Calculated properties

| Formula | Symmetry | Method | Remark | Result |
|---|---|---|---|---|
| SnNi7 | P-6m2, no. 187 | DFT-HSE06 | doubtful: the cells may be in different spin or electronic states, so their differences needn't come from the stated change | cell volume V 99.57 Å³; number of formula units Z 1; volume per atom 12.45 Å³ |
| Na2BeF4 | I-42m, no. 121 | SevenNet-0 (machine-learned potential) | - | cell volume V (Z = 2) 186.9 Å³ |
| Ta2Mo9 | C2/m | DFT-r2SCAN | - | cell volume V 353.5 Å³; number of atoms in the cell 22 |
| ordered Zr0.25Ti0.75AuAl | C2/m, no. 12 | EAM (force field) | doubtful: it relaxed to a cell whose proportions differ from the given one's by over 8% | cell volume V 441.7 Å³; number of atoms in the cell 24 |
| V2CP2 | C2/m, no. 12 | DFT (LDA) | - | cell volume V (10 atoms) 110.7 Å³ |
| PtMgCa2Ba | P4/mmm, no. 123 | DFT-r2SCAN | - | cell volume V 170.2 Å³; number of atoms in the cell 5 |
| Th2KSe6 | I4/mmm, no. 139 | r2SCAN+rVV10 | - | cell volume V 485.1 Å³; number of atoms in the cell 18 |
| SnB12H12 | C2/c, no. 15 | DFT-r2SCAN | - | cell volume V (100 atoms) 985.0 Å³ |
| Ti4RbCsC2P2 | I4mm, no. 107 | DFT-PBE | - | cell volume V 489.5 Å³; number of formula units Z 2; volume per atom 24.48 Å³ |
| CuPt-ordered GaP0.5As0.5 | R3m, no. 160 | DFT-PBE | - | cell volume V (hexagonal axes) 271.2 Å³; number of atoms in the cell 12; volume per atom 22.60 Å³ |
| HfTaCo4 | F-43m | DFT-r2SCAN | - | cell volume V 316.6 Å³; number of formula units Z 4 |
| SrHBr (strontium hydride bromide) | P4/nmm, no. 129 | DFT (LDA) | - | cell volume V 120.5 Å³; number of formula units Z 2; volume per atom 20.09 Å³ |
| Ba2Si2Se | C2/c, no. 15 | DFT-r2SCAN | - | cell volume V 1450 Å³; number of formula units Z 8 |
| AgBiTeSe | F-43m | r2SCAN+rVV10 | - | cell volume V (64 atoms) 1709 Å³ |
| quadruple perovskite Ti4Hg3PbO12 | Im-3, no. 204 | r2SCAN+rVV10 | - | cell volume V 458.4 Å³; number of formula units Z 2; volume per atom 11.46 Å³ |
| α-germanium(IV) nitride | - | DFT-PBE | - | cell volume V 358.7 Å³; number of atoms in the cell 28 |
| Zr2Ta | Cmmm, no. 65 | DFT-PBEsol | - | cell volume V (12 atoms) 243.3 Å³; volume per atom 20.27 Å³ |
| NiRuWSi3 | R3m, no. 160 | DFT-r2SCAN | - | cell volume V (hexagonal axes) 263.9 Å³; number of atoms in the cell 18; volume per atom 14.66 Å³ |
| InKO2 | Pna21, no. 33 | DFT (LDA) | - | cell volume V (Z = 4) 258.5 Å³ |
| BiGaSrBa5O2 | Pmm2, no. 25 | SevenNet-l3i5 (machine-learned potential) | - | cell volume V (Z = 1) 332.7 Å³ |
| WTi4C5 | I4/m | DFT-PBEsol | - | cell volume V (20 atoms) 198.0 Å³; volume per atom 9.899 Å³ |
| Ni5Co2 | C2/c, no. 15 | DFT-r2SCAN | - | cell volume V (Z = 4) 296.0 Å³ |
| MoTaSe3Te | Cm, no. 8 | r2SCAN+rVV10 | - | cell volume V (24 atoms) 549.1 Å³ |
| Zn4CdS4Te | R3m, no. 160 | PET-OMat-S (machine-learned potential) | - | cell volume V (hexagonal axes) 685.6 Å³; number of formula units Z 3 |